| formula | symmetry | functional | remark | result |
|---|---|---|---|---|
| Pb3Zr5 | P63/mcm, No. 193 | r²SCAN-L | - | volume of the conventional unit cell 379.8 Å³; number of atoms in the cell 16 |
| MgNiAl5 | P4/mmm | DFT-r2SCAN | - | cell volume 112.7 Å³; number of atoms in the cell 7 |
| MgSeO4 | Cmcm | DFT-HSE06 | - | cell volume V 295.2 Å³; number of formula units Z 4 |
| Ag3Ni2 | R-3m, No. 166 | HISS | doubtful | cell volume V (hexagonal axes, 15 atoms) 232.3 Å³; volume per atom 15.49 Å³ |
| fluorite-type strontium dichloride | - | r²SCAN0 | - | volume of the conventional unit cell 340.0 Å³; number of formula units Z 4; volume per atom 28.33 Å³ |
| CsKLuInCl6 | R3 | DFT-PBEsol | - | cell volume (hexagonal axes) 972.2 Å³; number of atoms in the cell 30 |
| Ba4HfO12RuSn2 | R-3m, No. 166 | DFT-PBEsol | - | unit-cell volume (hexagonal axes) 878.9 Å³; number of formula units Z 3 |
| NiSiTa | F-43m, No. 216 | PET-OMat-S (machine-learned potential) | - | volume of the conventional unit cell 181.0 Å³; number of atoms in the cell 12 |